| Crystal | Symmetry | System | Method | Remark | Result |
|---|---|---|---|---|---|
| monoclinic Mn₃FeBC₃ | Pm, #6 | - | r2SCAN | - | average distance d_avg from B to the 2 nearest atoms 1.636 Å; average distance d_avg from C to the 2 nearest atoms 1.833 Å |
| monoclinic MgSiSe₃ | P2₁/c, #14 | - | r2SCAN+rVV10 shifted to the HSE06 gap | - | direct absorption onset at α = 1 μm⁻¹ 3.17 eV; calculated absorption edge offset above E_g 0.40 eV; direct absorption onset at α = 10 μm⁻¹ 3.45 eV; direct-transition absorption coefficient α(589 nm) 0.00 per μm; limiting efficiency of a 0.5-micrometre-thick solar cell based on the direct absorption spectrum 3.3 % |
| trigonal SrAu₂Te₂ | P-3m1, #164 | absolute temperature 300 K | r2SCAN+rVV10 | - | wavenumber below which vibrational modes carry 50% of the heat current 27 1/cm; wavenumber below which vibrational modes carry 90% of the heat current 137 1/cm |
| tetragonal RhAg₂ | I4/mmm, #139 | - | HSE06 | - | DOS within ~0.2 eV of E_F 0.379 states/eV per atom; DOS spin polarization near E_F -34.78 %; highest spin moment of any atom 1.312 μB |
| monoclinic HfV₃O₉ | Cc, #9 | - | r2SCAN+U | - | d_NN(V–O) 1.68 Å; d_NN(Hf–O) 2.05 Å |
| Zn4O3S | I-42m | electrons | r2SCAN with spin–orbit coupling | - | maximum PF/τ at 300 K 1.7 ×10¹⁰ W/(m K² s); maximum PF/τ at 600 K 4.7 ×10¹⁰ W/(m K² s); maximum PF/τ at 900 K 8.6 ×10¹⁰ W/(m K² s) |
| triclinic C₁₂H₉AgN₄O₃ | P-1, #2 | - | r2SCAN+rVV10 | - | hole eff. mass (3° from a) 2.4 m0; hole effective mass at 21° from [111] 5.1 m0; hole effective mass at 11° from [01−1] 8.6 m0 |
| triclinic TeSe | P1, #1 | - | r2SCAN+rVV10 | - | ratio of bulk modulus to shear modulus 1.64; longitudinal wave speed c_L 2.70 km/s; v_t 1.56 km/s; Debye-averaged speed of sound 1.74 km/s; θ_Debye 166 K; κ_L,min 0.33 W/m·K |
| hexagonal LiMg₂RuH₇ | P6₃/mmc, #194 | interstitial Li | r2SCAN with HSE06 band edges | - | luminescence band width at 300 K for capture of a hole by the defect with charge 0 0.52 eV |
| triclinic Sm₂Cu(SO₄)₂(TeO₃)₂ | P-1, #2 | - | HSE06 | 4f moments left out | largest unsigned sphere-projected magnetic moment among copper sites 0.76 μB |
| monoclinic Sr₅Cr₂N₆ | C2/c, #15 | - | r2SCAN | - | average on-site force constant of Sr 105 N/m; average on-site force constant of Cr 457 N/m; average on-site force constant of N 170 N/m |
| orthorhombic copper germanium selenide(010) slab | - | - | r2SCAN | - | surface energy 0.33 J/m² |